DFT results

DFT-r2SCAN gives La2N6P2Sr in P-1, No. 2 a unit cell volume (11 atoms) of 169.6 Å³. rev-vdW-DF2 gives AlAs2B3N2 in Pmm2, No. 25 a unit cell volume of 109.7 Å³ and a number of formula units Z of 1.